DFT results

Hf2AlN MAX phase
functional: r²SCAN-L
electronic DOS in a window of about ±0.2 eV centered on the Fermi energy: 0.346 states/eV per atom

tetragonal Ti3TaMn2 (P4/mmm)
functional: DFT-PBEsol
electronic DOS in a window of about ±0.2 eV centered on the Fermi energy: 1.083 states/eV per atom
polycrystalline shear modulus in the Voigt-Reuss-Hill approximation: 43.88 GPa
isotropic Young's modulus in the Voigt–Reuss–Hill (VRH) scheme: 121.7 GPa
elastic stiffness coefficient c11: 313.4 GPa
elastic stiffness coefficient c12: 117.4 GPa
elastic stiffness coefficient c13: 128.4 GPa

rhombohedral Co3RuGeSi3 (R3)
functional: r²SCAN+rVV10
electronic DOS in a window of about ±0.2 eV centered on the Fermi energy: 0.370 states/eV per atom
spin polarization around the Fermi energy: -50.63 %
maximum atom-resolved spin moment: 0.467 μ_B

BaCaZn (P4/nmm)
functional: DFT (r2SCAN)
electronic DOS in a window of about ±0.2 eV centered on the Fermi energy: 0.913 states/eV per atom

Sc3CoIn (P63/mmc)
functional: hybrid DFT (HSE06)
electronic DOS in a window of about ±0.2 eV centered on the Fermi energy: 0.730 states/eV per atom

GaSnBi2 (Fm-3m)
functional: hybrid DFT (HSE06)
electronic DOS in a window of about ±0.2 eV centered on the Fermi energy: 0.576 states/eV per atom

tetragonal Cs2NbCl4I2 (I4/mmm)
functional: optB88-vdW
electronic DOS in a window of about ±0.2 eV centered on the Fermi energy: 1.240 states/eV per atom

tetragonal Nb4CrMoB4 (P4/m), keeping the Nb4CrFeB4 lattice
functional: DFT-PBEsol
electronic DOS in a window of about ±0.2 eV centered on the Fermi energy: 0.326 states/eV per atom

trigonal Ga3NAs2 (P3m1), at 6 gigapascals
functional: MS-PBEl
electronic DOS in a window of about ±0.2 eV centered on the Fermi energy: 0.086 states/eV per atom

W5Mo (P-3m1), on the lattice of Ta5Mo
functional: DFT (r2SCAN)
electronic DOS in a window of about ±0.2 eV centered on the Fermi energy: 0.467 states/eV per atom
ħω_p (directional average): 6.661 eV
ω_p (basal plane): 6.637 eV
Drude ħω_p (c-axis component): 6.708 eV
direction-averaged ρλ: 9.863 10⁻¹⁶ Ω m²
ρλ perpendicular to the c-axis: 9.964 10⁻¹⁶ Ω m²

rhombohedral PtB (R-3m)
functional: rev-vdW-DF2
electronic DOS in a window of about ±0.2 eV centered on the Fermi energy: 0.183 states/eV per atom
Fermi-surface average of v_F: 3.934 10⁵ m/s

trigonal Co2Ga3 (P-3m1)
functional: DFT (r2SCAN)
electronic DOS in a window of about ±0.2 eV centered on the Fermi energy: 0.805 states/eV per atom

trigonal Ta2Nb2CN (P3m1), ε_biax = -1% in the (0001) plane
functional: r²SCAN+SOC
electronic DOS in a window of about ±0.2 eV centered on the Fermi energy: 0.388 states/eV per atom
E(ε) − E(0): 4.095 meV per atom
average in-plane normal stress (+ tensile, − compressive): -4.859 GPa

SnSi3C (R3m), (11-20) surface, 5.5 Å film
functional: optPBE-vdW
electronic DOS in a window of about ±0.2 eV centered on the Fermi energy: 0.249 states/eV per atom

Sn4Se3Te5, nanosheet
functional: DFT-PBEsol
electronic DOS in a window of about ±0.2 eV centered on the Fermi energy: 0.395 states/eV per atom

Cu6SiGe (Pmm2)
functional: optB88-vdW
electronic DOS in a window of about ±0.2 eV centered on the Fermi energy: 0.266 states/eV per atom

Mg2CdY3Cu3 (Amm2), -2.25% biaxial strain in the (001) plane
functional: DFT-PBEsol
electronic DOS in a window of about ±0.2 eV centered on the Fermi energy: 0.782 states/eV per atom
E(ε) − E(0): 7.335 meV per atom
average in-plane normal stress (+ tensile, − compressive): -2.468 GPa

trigonal NiCo2Pd (P3m1)
functional: hybrid DFT (HSE06)
electronic DOS in a window of about ±0.2 eV centered on the Fermi energy: 0.486 states/eV per atom
spin polarization around the Fermi energy: -54.50 %
maximum atom-resolved spin moment: 2.050 μ_B

(001) monoclinic CoRuP2 surface (P21/m), film 17.3 angstroms in thickness
functional: hybrid DFT (HSE06)
electronic DOS in a window of about ±0.2 eV centered on the Fermi energy: 0.187 states/eV per atom

trigonal TaV4CN4 (P3m1)
functional: mBEEF
electronic DOS in a window of about ±0.2 eV centered on the Fermi energy: 0.408 states/eV per atom

orthorhombic V2CoGa (Ama2)
functional: TASK
electronic DOS in a window of about ±0.2 eV centered on the Fermi energy: 0.845 states/eV per atom

tetragonal Co4Fe3Ni (P-4m2), at 12 gigapascals
functional: MS-PBEl
electronic DOS in a window of about ±0.2 eV centered on the Fermi energy: 0.662 states/eV per atom
spin polarization around the Fermi energy: -57.95 %
maximum atom-resolved spin moment: 2.668 μ_B

rhombohedral CeGaO3 (R-3c)
functional: PBEsol+SOC
electronic DOS in a window of about ±0.2 eV centered on the Fermi energy: 1.667 states/eV per atom
maximum atom-resolved spin moment: 0.904 μ_B
largest orbital moment magnitude on any atom: 1.143 μ_B

ScZr2P (Cmcm), (010) surface, 10.4 Å film
functional: DFT (LDA)
electronic DOS in a window of about ±0.2 eV centered on the Fermi energy: 1.227 states/eV per atom